compound  symmetry  theory  unit cell volume [Å³]  number of atoms in the cell  volume per atom [Å³]
Ca6SnO8  Fm-3m  r2SCANh  859.2  60  14.32